First-principles data

crystal	symmetry	functional	conduction spin splitting [meV]
W2MoSe4S2	P3m1	r2SCAN + SOC	18